intermetallic Y₃ZnGa₂ (space group P3̄m1) by r²SCAN → energy above the convex hull 56 meV per atom, cohesive energy of the solid 3.84 eV per atom, total density of states (TDOS) at EF 0.52 per eV per atom, bare Sommerfeld coefficient 7.44 mJ/(mol K²), theoretical density 5.77 g/cc
intermetallic YGa₃ (space group Pm3̄m) by PET-OMAD-S (machine-learned potential) → minimum optical phonon frequency ω_min at the Γ point (imaginary modes negative) 86.27 cm⁻¹, directionally averaged linear coefficient of thermal expansion (CTE) at room temperature 4.823 ppm/K, Grüneisen parameter at room temperature 0.515, Cp(300 K) 96.60 J/(mol K), standard entropy at 298.15 K 157.16 J/(mol K)
intermetallic Y₂PdAu (space group P4/mmm) by r²SCAN → energy above the convex hull 47 meV per atom, cohesive energy of the solid 4.84 eV per atom, total density of states (TDOS) at EF 0.67 per eV per atom, bare Sommerfeld coefficient 6.36 mJ/(mol K²), theoretical density 8.98 g/cc, spin-orbit-corrected formation energy per atom -0.908 eV per atom
scandium niobium oxide (ScNb₂O₆) (space group P2₁) by PBEsol+DMFT → electronic specific heat coefficient Cel/T 11.547 mJ/(mol K²)
CoTeI (space group Pmmn), at 1 GPa by PBEsol+DMFT → electronic specific heat coefficient Cel/T 3.783 mJ/(mol K²)
CaCo₂SiSb (space group I4mm) by PBEsol+DMFT → electronic specific heat coefficient Cel/T 11.610 mJ/(mol K²)
niobium tantalum carbide (Nb₄TaC₅) (space group I4/m) by PBEsol+DMFT → electronic specific heat coefficient Cel/T 8.71 mJ/(mol K²)
yttrium iron boride (YFe₄B₄) (space group P4₂/n) by r²SCAN → energy above the convex hull 40 meV per atom, cohesive energy of the solid 5.63 eV per atom, total density of states (TDOS) at EF 0.39 per eV per atom, bare Sommerfeld coefficient 8.28 mJ/(mol K²), theoretical density 6.24 g/cc